First-principles data

We ran r2SCAN+rVV10 on Ca3PbTe4 (space group Cmmm) and found that its electron band mass is 0.42 m_e. We ran SG4 on Cs2SeF4Cl2 (space group I4/m) (remark: doubtful) and found that its electron band mass is 2.21 m_e.